Simulation summary

Formula, Symmetry, Theory, Result
C4H12CuN8, P-1, r2SCAN+rVV10, conventional cell volume (Z = 2) 432.5 Å³
IrAl3, Pmm2, GGA-PBEsol, cell volume 57.42 Å³; number of atoms in the cell 4